Simulation summary

compound	symmetry	theory	calculated band gap Eg [eV]
Rh4Ge3Sb	Pm	r²SCAN	0.00
intermetallic Hg7In	Fm-3m	HSE06	0.00